Task: estimate the r2SCAN result for RuRhAl2 (space group P4/mmm, no. 123).
Answer: energy above hull 17 meV/atom, cohesive energy 5.71 eV/atom, states at Fermi level 0.36 per eV per atom, unenhanced Sommerfeld coefficient 3.40 mJ/(mol K²) and density 8.11 g/cm³

Q: What does r2SCAN give for MgAlB14 (space group Imma)?
A: The vibrational entropy (50 K) is 3 J/(mol K), the vibrational entropy (100 K) is 16 J/(mol K), the vibrational entropy (200 K) is 66 J/(mol K), the vibrational entropy (298 K) is 128 J/(mol K), the vibrational entropy (600 K) is 317 J/(mol K) and the vibrational entropy (1000 K) is 496 J/(mol K).

Task: estimate the r2SCAN result for La2MgPt3Al4 (space group P-4m2, no. 115).
Answer: energy above hull 54 meV/atom, cohesive energy 5.08 eV/atom, states at Fermi level 0.62 per eV per atom, unenhanced Sommerfeld coefficient 14.6 mJ/(mol K²), density 8.16 g/cm³ and formation energy with spin-orbit coupling -0.978 eV/atom

Q: What does harmonic phonons (r²SCAN+U, with PBEsol+U's Born charges) give for TiO (space group P63/mmc, no. 194)?
A: The harmonic heat capacity at 298 K by r2SCAN+U is 39.0 J/(mol K) and the harmonic heat capacity per volume at 298 K by r2SCAN+U is 3.25 MJ/(m³·K).
Experiment gives TiO (α) a heat capacity of 9.55 cal/(mol K) (298 K).

Task: estimate the r²SCAN+U result for RbWO(P2O7) (space group P21/c, no. 14).
Answer: vibrational entropy (50 K) 29 J/(mol K), vibrational entropy (100 K) 78 J/(mol K), vibrational entropy (200 K) 167 J/(mol K), vibrational entropy (298 K) 239 J/(mol K), vibrational entropy (600 K) 401 J/(mol K) and vibrational entropy (1000 K) 540 J/(mol K)

Task: estimate the r²SCAN+rVV10 result for Al(OH)2Br·2H2O (space group C2/c).
Answer: isochoric heat capacity (50 K) 31 J/(mol K), isochoric heat capacity (100 K) 65 J/(mol K), isochoric heat capacity (200 K) 124 J/(mol K), isochoric heat capacity (298 K) 162 J/(mol K), isochoric heat capacity (600 K) 215 J/(mol K) and isochoric heat capacity (1000 K) 242 J/(mol K)

Task: estimate the r²SCAN+rVV10 result for LaY4Sb5 (space group Immm, no. 71).
Answer: energy above hull 13 meV/atom, cohesive energy 4.97 eV/atom, states at Fermi level 0.11 per eV per atom, unenhanced Sommerfeld coefficient 2.5 mJ/(mol K²), density 5.99 g/cm³ and formation energy with spin-orbit coupling -1.417 eV/atom

Q: What does r²SCAN+rVV10 give for La4SnP2 (space group I-42d)?
A: The energy above hull is 77 meV/atom, the cohesive energy is 5.22 eV/atom, the states at Fermi level is 0.84 per eV per atom, the unenhanced Sommerfeld coefficient is 13.93 mJ/(mol K²), the density is 6.10 g/cm³ and the formation energy with spin-orbit coupling is -1.302 eV/atom.

Q: What does r²SCAN, harmonic, at constant volume give for ε-TaN (space group P-62m, no. 189)?
A: The harmonic heat capacity at 298 K by r2SCAN is 35.8 J/(mol K).
Measurements on TaN (P-62m) find a heat capacity of 41 J/(mol K) (ε, hexagonal).

Q: What does r²SCAN, harmonic, at constant volume give for LuHf2ZrN5 (space group Cmcm, no. 63)?
A: The harmonic heat capacity at 298 K by r2SCAN is 171.9 J/(mol K).

Task: estimate the r2SCAN result for Sc2SSe2 (space group Immm, no. 71).
Answer: lowest optical phonon at the zone centre (negative if imaginary) 107.8 cm⁻¹, mean linear thermal expansion coefficient at 300 K 10.99 10⁻⁶/K, mean Grüneisen parameter at 300 K 1.067, heat capacity at constant pressure at 300 K 117.35 J/(mol K) and entropy at 298.15 K 157.85 J/(mol K)

Q: What does a learned potential, harmonic, on a structure that the potential relaxed and DFT didn't give for SiSeS (space group P21/c, no. 14)?
A: The ratio of the lowest phonon gap's upper edge to its lower (1 if there is no gap) by a learned potential is 1.26, the zero-point energy by a learned potential is 50.0 meV per atom and the vibrational entropy at 298 K by a learned potential is 84.0 J/(mol K).

Task: estimate the PBEsol+DMFT result for MoCo2 (space group Immm).
Answer: electronic heat capacity coefficient γ 21.219 mJ/(mol K²)

Q: What does PBEsol+DMFT give for LaCo2GeSi (space group I4mm)?
A: The electronic heat capacity coefficient γ is 10.850 mJ/(mol K²).

Task: estimate the PBEsol+DMFT result for Co7Sn (space group Fm-3m) (+1.6% uniaxial strain along [110]).
Answer: electronic heat capacity coefficient γ 82.48 mJ/(mol K²)

Task: estimate the r2SCAN result for ZrAgB (space group R3m).
Answer: energy above hull 83 meV/atom, cohesive energy 5.41 eV/atom, states at Fermi level 0.37 per eV per atom, unenhanced Sommerfeld coefficient 2.58 mJ/(mol K²) and density 7.67 g/cm³